Calculated properties

monoclinic KGdB₄H₁₆ [P2₁/c, monoclinic] was studied in r2SCAN, where its paramagnetic Curie temperature θ_p equals 0.25 K.
Within r²SCAN+U+rVV10, monoclinic VSr₂Cl₆ [P2₁/c, monoclinic] is found to have a paramagnetic Curie temperature θ_p of -0.13 K.
Ta2Cr3Mn [R-3m] was studied in r2SCAN (remark: With all its spins parallel, the crystal lies 7.6 meV per spin above this order in r2SCAN, which is far less than in the model. So its spins don't follow the model, and none of these values can be relied on), where its paramagnetic Curie temperature θ_p equals -160 K.
orthorhombic Al₂EuSe₄ [Cccm, orthorhombic] was studied in r²SCAN+U, where its paramagnetic Curie temperature θ_p equals -3.2 K.
monoclinic AlMnTeO₆ [C2/c, monoclinic] was studied in r²SCAN+U, where its paramagnetic Curie temperature θ_p equals 64 K.
B2 MgSc was studied in r2SCAN, where its paramagnetic Curie temperature θ_p equals 51 K.
Within r²SCAN+U, CaCuSi4O10 [P4/ncc] is found to have a paramagnetic Curie temperature θ_p of -0.090 K.
Within r²SCAN+U+rVV10, monoclinic NiCl₂·2H₂O [C2/m, monoclinic] is found to have a paramagnetic Curie temperature θ_p of 7.5 K.